Calculated properties

Zr<sub>3</sub>SiO<sub>8</sub> in C2/m; PET-OMat-S (machine-learned potential); unit cell volume: 280.2 Å³; number of atoms in the cell: 24
KSrBi in Pnma; DFT-r2SCAN; unit cell volume: 504.4 Å³; number of formula units Z: 4
MoS<sub>3</sub> in P6<sub>3</sub>; DFT-PBEsol; unit cell volume: 160.0 Å³; number of formula units Z: 2
Mg2Y2CuAu3 in I4mm; PET-MAD-S 1.6 (machine-learned potential); unit cell volume (Z = 2): 320.7 Å³; volume per atom: 20.04 Å³
MgZn<sub>3</sub>O<sub>4</sub> in R-3m; DFT-PBE; unit cell volume (hexagonal axes): 240.4 Å³; number of formula units Z: 3; volume per atom: 10.02 Å³
VOF in P2<sub>1</sub>/c; r²SCAN+U; unit cell volume: 131.4 Å³; number of formula units Z: 4
Ba5SrSb4 in C2/m; r²SCAN+rVV10; unit cell volume (20 atoms): 865.6 Å³
Ta<sub>4</sub>Pd<sub>3</sub>Pt<sub>3</sub> in Cmmm; r²SCAN+SOC; unit cell volume: 318.4 Å³; number of formula units Z: 2; volume per atom: 15.92 Å³
cubic La<sub>2</sub>O<sub>3</sub>; DFT-r2SCAN; unit cell volume (80 atoms): 1468 Å³
Ti3V3GeSi2 in P-62m; MACE-MPA-0 (machine-learned potential); unit cell volume (9 atoms): 131.7 Å³
Sc<sub>5</sub>Ag<sub>4</sub>Zn in P4/mmm; DFT-PBEsol; unit cell volume: 190.7 Å³; number of atoms in the cell: 10; volume per atom: 19.07 Å³
Ga3In2As4Sb in Cm; DFT-r2SCAN; unit cell volume: 522.2 Å³; number of atoms in the cell: 20; volume per atom: 26.11 Å³
Ga<sub>5</sub>B<sub>3</sub>N<sub>6</sub>As<sub>2</sub> in P3m1; HSEsol; unit cell volume: 182.8 Å³; number of formula units Z: 1
Sn<sub>2</sub>SiO<sub>4</sub> in C2/c; r²SCAN+rVV10; unit cell volume (Z = 4): 515.2 Å³
GaBrI2 in Cm; BEEF-vdW; unit cell volume (Z = 2): 354.9 Å³
Ba2PbHf3O9 in P4/mmm; MACE-MPA-0 (machine-learned potential); unit cell volume: 220.6 Å³; number of atoms in the cell: 15